Computed values

TaRhPtCu (I-4m2) by r²SCAN => volume-specific absorption cross-section σ_abs/V of a small sphere in H₂O (400–700 nm) 9.4 μm²/μm³, volume-specific absorption cross-section σ_abs/V of a small sphere in H₂O (700–1350 nm) 4.5 μm²/μm³
Al2Ga5Zn (P-1) by r²SCAN => volume-specific absorption cross-section σ_abs/V of a small sphere in H₂O (400–700 nm) 2.0 μm²/μm³, volume-specific absorption cross-section σ_abs/V of a small sphere in H₂O (700–1350 nm) 0.54 μm²/μm³
NiPd3Cu12 (P4/mmm) by r²SCAN => volume-specific absorption cross-section σ_abs/V of a small sphere in H₂O (400–700 nm) 20 μm²/μm³, volume-specific absorption cross-section σ_abs/V of a small sphere in H₂O (700–1350 nm) 4.7 μm²/μm³
ZnIr2Sc2 (Immm) by r²SCAN => volume-specific absorption cross-section σ_abs/V of a small sphere in H₂O (400–700 nm) 13 μm²/μm³, volume-specific absorption cross-section σ_abs/V of a small sphere in H₂O (700–1350 nm) 6.1 μm²/μm³
Mg2Au6Zn (P42/mnm) by r²SCAN => volume-specific absorption cross-section σ_abs/V of a small sphere in H₂O (400–700 nm) 21 μm²/μm³, volume-specific absorption cross-section σ_abs/V of a small sphere in H₂O (700–1350 nm) 1.7 μm²/μm³
AuCuRhMg (Pmmm) by r²SCAN => volume-specific absorption cross-section σ_abs/V of a small sphere in H₂O (400–700 nm) 18 μm²/μm³, volume-specific absorption cross-section σ_abs/V of a small sphere in H₂O (700–1350 nm) 5.6 μm²/μm³
La2NF (R-3m) by r²SCAN => volume-specific absorption cross-section σ_abs/V of a small sphere in H₂O (400–700 nm) 46 μm²/μm³, volume-specific absorption cross-section σ_abs/V of a small sphere in H₂O (700–1350 nm) 6.4 μm²/μm³
Mo4NbHf (Cmmm) by r²SCAN => volume-specific absorption cross-section σ_abs/V of a small sphere in H₂O (400–700 nm) 9.4 μm²/μm³, volume-specific absorption cross-section σ_abs/V of a small sphere in H₂O (700–1350 nm) 3.8 μm²/μm³
ZnIrCa2 (R3m) by r2SCAN+rVV10 => volume-specific absorption cross-section σ_abs/V of a small sphere in H₂O (400–700 nm) 25 μm²/μm³, volume-specific absorption cross-section σ_abs/V of a small sphere in H₂O (700–1350 nm) 9.9 μm²/μm³
MnCrHf (Imma) by r²SCAN => volume-specific absorption cross-section σ_abs/V of a small sphere in H₂O (400–700 nm) 13 μm²/μm³, volume-specific absorption cross-section σ_abs/V of a small sphere in H₂O (700–1350 nm) 4.2 μm²/μm³
Be (P6_3/mmc) by r²SCAN => volume-specific absorption cross-section σ_abs/V of a small sphere in H₂O (400–700 nm) 12 μm²/μm³, volume-specific absorption cross-section σ_abs/V of a small sphere in H₂O (700–1350 nm) 6.7 μm²/μm³
Ag2La2GeSi (P3m1) by r²SCAN => volume-specific absorption cross-section σ_abs/V of a small sphere in H₂O (400–700 nm) 17 μm²/μm³, volume-specific absorption cross-section σ_abs/V of a small sphere in H₂O (700–1350 nm) 3.2 μm²/μm³